Simulation summary

crystal & symmetry & functional & result \\
\hline
YSeBr & Pmmn & r²SCAN+rVV10 & abs(C$_{Q}$) for Br 67.6 MHz; Br NQR frequency ν$_{NQR}$ (highest line) 34.5 MHz \\
HfZrNi2Pd2In2 & P-4m2 & r²SCAN & abs(C$_{Q}$) for Zr 0.262 MHz; Zr NQR frequency ν$_{NQR}$ (highest line) 0.079 MHz; nickel electric field gradient (V$_{zz}$) -0.05 ×10²¹ V/m²; quadrupole asymmetry parameter for nickel 0.60; abs(C$_{Q}$) for Ni 0.207 MHz; Ni NQR frequency ν$_{NQR}$ (highest line) 0.109 MHz \\
LaPd$_{4}$Cu$_{2}$Al & R$\bar{3}$m & r²SCAN & abs(C$_{Q}$) for Cu 12.4 MHz; Cu NQR frequency ν$_{NQR}$ (highest line) 6.18 MHz; aluminum electric field gradient (V$_{zz}$) -0.30 ×10²¹ V/m²; quadrupole asymmetry parameter for aluminum 0.00; abs(C$_{Q}$) for Al 1.07 MHz; Al NQR frequency ν$_{NQR}$ (highest line) 0.322 MHz \\
Ti$_{3}$TaNb & C2/m & r²SCAN & abs(C$_{Q}$) for Nb 37.7 MHz; Nb NQR frequency ν$_{NQR}$ (highest line) 6.17 MHz \\
ScZrTe3 & C2/m & r²SCAN+rVV10 & abs(C$_{Q}$) for Zr 8.32 MHz; Zr NQR frequency ν$_{NQR}$ (highest line) 2.32 MHz \\
NaNbOCl$_{4}$ & C2 & r²SCAN+rVV10 & abs(C$_{Q}$) for Nb 122 MHz; Nb NQR frequency ν$_{NQR}$ (highest line) 20.2 MHz; oxygen electric field gradient (V$_{zz}$) -1.88 ×10²¹ V/m²; quadrupole asymmetry parameter for oxygen 0.52; abs(C$_{Q}$) for O 1.16 MHz; O NQR frequency ν$_{NQR}$ (highest line) 0.332 MHz \\
Na$_{3}$MnCr$_{2}$O$_{6}$ & C2/m & r²SCAN+U & abs(C$_{Q}$) for Cr 9.01 MHz; Cr NQR frequency ν$_{NQR}$ (highest line) 4.70 MHz \\
La2Pd2In3 & C2/m & r²SCAN & abs(C$_{Q}$) for Pd 128 MHz; Pd NQR frequency ν$_{NQR}$ (highest line) 36.0 MHz \\
CsLiYBr5 & C2/c & r²SCAN+rVV10 & abs(C$_{Q}$) for Li 0.033 MHz; Li NQR frequency ν$_{NQR}$ (highest line) 0.018 MHz; yttrium electric field gradient (V$_{zz}$) 2.01 ×10²¹ V/m²; quadrupole asymmetry parameter for yttrium 0.94 \\
KNiIrBr$_{6}$ & P312 & r²SCAN+U+rVV10 & abs(C$_{Q}$) for Ni 2.35 MHz; Ni NQR frequency ν$_{NQR}$ (highest line) 1.17 MHz; bromine electric field gradient (V$_{zz}$) 34.7 ×10²¹ V/m²; quadrupole asymmetry parameter for bromine 0.89; abs(C$_{Q}$) for Br 259 MHz; Br NQR frequency ν$_{NQR}$ (highest line) 146 MHz \\
Rb2NaVOF5 & I4mm & r²SCAN+U & abs(C$_{Q}$) for Na 0.402 MHz; Na NQR frequency ν$_{NQR}$ (highest line) 0.201 MHz; vanadium electric field gradient (V$_{zz}$) 0.61 ×10²¹ V/m²; quadrupole asymmetry parameter for vanadium 0.00; abs(C$_{Q}$) for V 0.765 MHz; V NQR frequency ν$_{NQR}$ (highest line) 0.164 MHz \\
LaIrCuGa$_{2}$ & P4/nmm & r²SCAN & abs(C$_{Q}$) for Cu 4.21 MHz; Cu NQR frequency ν$_{NQR}$ (highest line) 2.11 MHz \\
LaSc2Ni9 & P63/mmc & r²SCAN & abs(C$_{Q}$) for Sc 4.00 MHz; Sc NQR frequency ν$_{NQR}$ (highest line) 0.856 MHz \\
K2In2GeO6 & C2/m & r²SCAN & abs(C$_{Q}$) for In 157 MHz; In NQR frequency ν$_{NQR}$ (highest line) 26.1 MHz; germanium electric field gradient (V$_{zz}$) 2.40 ×10²¹ V/m²; quadrupole asymmetry parameter for germanium 0.46; abs(C$_{Q}$) for Ge 11.4 MHz; Ge NQR frequency ν$_{NQR}$ (highest line) 1.86 MHz \\
HfRuRhZn & Pmmm & r²SCAN & abs(C$_{Q}$) for Ru 82.2 MHz; Ru NQR frequency ν$_{NQR}$ (highest line) 24.6 MHz; rhodium electric field gradient (V$_{zz}$) -8.10 ×10²¹ V/m²; quadrupole asymmetry parameter for rhodium 0.16; zinc electric field gradient (V$_{zz}$) 1.10 ×10²¹ V/m²; quadrupole asymmetry parameter for zinc 0.89 \\
Mg$_{2}$ZnNiO$_{4}$ & P2/m & r²SCAN+U & abs(C$_{Q}$) for Ni 0.284 MHz; Ni NQR frequency ν$_{NQR}$ (highest line) 0.149 MHz \\